Task: estimate the r2SCAN + SOC result for hole carriers in Mg2Y3Sb3O14 (space group R-3m).
Answer: thermopower S with 1e+18 carriers/cm³ at 300 K 740 μV/K, thermopower S with 1e+19 carriers/cm³ at 300 K 542 μV/K, thermopower S with 1e+20 carriers/cm³ at 300 K 344 μV/K and thermopower S with 1e+21 carriers/cm³ at 300 K 157 μV/K

Q: What does r2SCAN meta-GGA give for the (As_{Te} + V_{Cd}) complex in CdTe (remark: As_Te–v_Cd(+2) can rearrange into a lower defect; As_Te–v_Cd can rearrange into a lower defect)?
A: The metastable (+2/+1) defect level above the top of the valence band is 0.37 eV.

Q: What does HSE06 hybrid DFT give for PbCd3S2Te2 (space group R3m)?
A: The average electron effective mass is 0.22 m_0.

Q: What does r2SCAN meta-GGA give for Sn2InAuBa (space group I4mm)?
A: The N(EF) including spin-orbit coupling is 0.32 per eV per atom.

Task: estimate the r2SCAN meta-GGA result for Ru4CaSb12 skutterudite (remark: metallic, and in good metals electrons carry most of the heat).
Answer: bulk-to-shear modulus ratio 2.16, longitudinal elastic wave velocity (vl) 4.58 km s⁻¹, shear sound velocity 2.45 km s⁻¹, mean sound velocity vm 2.74 km s⁻¹, TD 283 K and amorphous limit of the lattice thermal conductivity 0.63 W/m-K

Task: estimate the HSE06+D3 result for CaSe (space group R-3m).
Answer: average electron effective mass 0.34 m_0

Q: What does r2SCAN meta-GGA give for Zr6ZnIn5 (space group Cmmm)?
A: The V/N is 21 Å3/atom.

Task: estimate the r2SCAN + SOC result for LiCsCl2 (space group P4/nmm).
Answer: r2SCAN band gap with spin-orbit coupling 6.05 eV